Computed values

1. CuAgIn4As2Te4 [C222]: vdW-DF3-opt2 volume of the unit cell 747.5 Å³, number of formula units Z 2
2. Sc3GaAl [Cmcm]: r²SCAN unit cell volume 403.0 Å³, number of formula units Z 4
3. In5N2P2Sb [R3m]: PET-OMat-S (machine-learned potential) unit cell volume (hexagonal axes) 708.7 Å³, number of atoms in the cell 30
4. Pt2SSe3 [P-3m1]: LDA (remark: doubtful: it relaxed to a cell whose proportions differ from the given one's by over 8%) volume of the unit cell 225.5 Å³, number of formula units Z 2
5. cotunnite-type CaH2 [Pnma]: r²SCAN volume of the conventional unit cell 142.1 Å³, number of atoms in the cell 12
6. AgGaSeTe [I212121]: r²SCAN volume of the conventional unit cell (16 atoms) 443.1 Å³
7. Cd3HgMn2Te6 [P3m1]: r²SCAN+rVV10 (remark: not the ground state) unit cell volume 402.9 Å³, number of formula units Z 1
8. ordered V3Sn0.75Si0.25 [Pmmm]: r²SCAN unit cell volume 234.9 Å³, number of atoms in the cell 16